We ran r2SCAN with HSE06's shift on amorphous SiO₂–P₂O₅ (90.1 mol% SiO₂, 9.9 mol% P₂O₅) (remark: a learned potential made the glass) and found that its calculated E_g (Tauc) is 7.848 eV and its refractive index at 633 nm is 1.483.

We ran r2SCAN with HSE06's shift on amorphous Nb₂O₅–TiO₂ (33.3 mol% Nb₂O₅, 66.7 mol% TiO₂) (remark: a learned potential made the glass) and found that its calculated E_g (Tauc) is 4.038 eV and its refractive index at 633 nm is 2.312.

When amorphous SiO₂–Y₂O₃–Al₂O₃ (71 mol% SiO₂, 16.1 mol% Y₂O₃, 12.9 mol% Al₂O₃) is calculated with r2SCAN with HSE06's shift (remark: a learned potential made the glass), the calculated E_g (Tauc) is 6.395 eV and the refractive index at 633 nm is 1.647.

When amorphous Ge₄₀Sb₁₃Se₂₄S₂₃ (at.%) is calculated with r2SCAN with HSE06's shift (remark: a learned potential made the glass; this method failed a lab check: Tauc gap, between like materials), the calculated E_g (Tauc) is 0.924 eV.

We ran r2SCAN with HSE06's shift on amorphous SiO₂–GeO₂–BaO (61 mol% SiO₂, 26 mol% GeO₂, 13 mol% BaO) (remark: a learned potential made the glass) and found that its calculated E_g (Tauc) is 5.620 eV and its refractive index at 633 nm is 1.591.

When amorphous Hf38Al29Y26Zr7 oxide is calculated with r2SCAN with HSE06's shift (remark: a learned potential made the glass), the calculated E_g (Tauc) is 5.639 eV and the refractive index at 633 nm is 1.951.

When amorphous Ge44In11Se26Te19 is calculated with r2SCAN with HSE06's shift (remark: a learned potential made the glass; this method failed a lab check: Tauc gap, between like materials), the calculated E_g (Tauc) is 0.328 eV.

We ran r2SCAN with HSE06's shift on amorphous Si₀.₇₁Al₀.₂₉O₁.₁₁N₀.₅ (remark: a learned potential made the glass) and found that its calculated E_g (Tauc) is 5.607 eV and its refractive index at 633 nm is 1.710.